{"formula": "Ga5ZnLa6", "sg": "Immm", "xc": "r2SCAN", "bulk modulus B0 [GPa]": 55}
{"formula": "ScLa31", "sg": "Pm-3m", "xc": "r2SCAN", "maximum on-site magnetic moment [Bohr magnetons]": 0.88, "volume magnetization μ0M [T]": 0.00, "Fermi-level spin polarization magnitude [%]": 0.00, "energy of the lowest non-ferromagnetic order relative to the ferromagnetic state [meV per magnetic atom]": -72}
{"formula": "ZnAu4Sc2Y", "sg": "R-3m", "xc": "r2SCAN", "plasma frequency ωp [eV]": 3.54, "rms Fermi velocity ⟨v_F²⟩^(1/2) [×10⁵ m/s]": 5.10, "resistivity–mean free path product (ρλ) [×10⁻¹⁶ Ω m²]": 21.5, "minimum plasma frequency [eV]": 3.34, "maximum Drude plasma frequency [eV]": 3.91, "figure of merit ρλ along the optimal transport axis [×10⁻¹⁶ Ω m²]": 18.5}
{"formula": "Ge9C", "sg": "R3m", "case": "+1.6% uniaxial strain along [0001], other dimensions held", "xc": "HSE06", "theoretical band gap Eg [eV]": 0.00}
{"formula": "AlGaMgSe4", "sg": "I-4", "xc": "r2SCAN+rVV10", "V/N [A^3/atom]": 25.2}
{"formula": "Rh6BaGe4", "sg": "P-6m2", "case": "neutral B_i, cell size N_atoms = 33", "xc": "r2SCAN", "maximum change in position of a host atom [Å]": 0.379}
{"formula": "ZnGeP", "sg": "C2/m", "xc": "HSE06", "theoretical band gap Eg [eV]": 0.46}
{"formula": "Na2O(111)/Lu2Si2O7(110)", "xc": "r2SCAN+rVV10 with HSE06 band edges", "ΔEv (Na2O relative to Lu2Si2O7) [eV]": 1.07, "ΔEc (Na2O relative to Lu2Si2O7) [eV]": -2.06}
{"formula": "2D heterostructure ZrSeS/GeSe", "xc": "r2SCAN+rVV10 with HSE06 band edges", "remark": "unreliable, as it has next to no gap", "ΔEc (ZrSeS relative to GeSe) [eV]": -1.465}
{"formula": "MgPd(100) contact to ScPO4(110)", "xc": "r2SCAN+rVV10 with HSE06 band edges", "remark": "this method failed a lab check: a barrier's change between two metals on one substrate", "Schottky barrier height for electrons [eV]": 1.10, "Schottky barrier height for holes [eV]": 5.61}
{"formula": "Cd2SPo (1 1 0) surface", "sg": "I-42d", "case": "4.4 Å slab", "xc": "HSE06", "theoretical smallest direct gap [eV]": 2.645}
{"formula": "LaMg(100)/Co2B(101) interface", "xc": "r2SCAN+rVV10", "ideal work of separation [J/m²]": 3.34, "shortest interatomic distance across the interface [Å]": 2.60, "V_CPD [eV]": -2.00}